DFT results

Calculations on anti-ReO3 Cu3N with optB86b-vdW yield a unit-cell volume (Z = 1) of 55.00 Å³.

With r2SCAN, we obtain for tetragonal BaCu2P2 (P4/nmm, #129) a unit cell volume (Z = 2) of 182.4 Å³.

With r2SCAN, we obtain for Ni3(O2)4 (R-3) a conventional cell volume (hexagonal axes) of 301.6 Å³ and a number of formula units Z of 3.

Calculations on triclinic BaPbBr4 (P-1, #2) with vdW-DF2 yield a unit cell volume of 248.4 Å³ and a number of formula units Z of 1.